Simulation summary

Q: What does r2SCAN+rVV10 give for Cmcm VB(001) on Cmmm BiTi8O7(010)?
A: The interface separation energy is 4.03 J/m², the shortest interfacial contact distance is 2.08 Å and the work function of VB minus that of BiTi8O7 is 0.925 eV.